Computed values

1. a-O-In-Ga-Zn (14.3 at.% In, 14.3 at.% Ga and 14.3 at.% Zn, balance O), F at the O position, avg. over sites, EF = 0 at the VBM, F₂ and O₂ molecule references: HSE06 hybrid DFT (remark: this method failed its lab check; a learned potential made the glass; only 2 of 6 sites gave a value; the carrier often lies away from the defect) E_form for charge state -1 3.10 eV
2. non-crystalline O60Ga40, Nb on the Ga site, mean over sites, Fermi level at the valence band's top, against bcc Nb and α-Ga: r2SCAN meta-GGA (remark: the same calculation in HSE06 failed its lab check; a learned potential made the glass) E_form for charge state +2 -5.52 eV, E_form for charge state +1 -3.02 eV, E_form for charge state 0 -0.06 eV, E_form for charge state -1 3.26 eV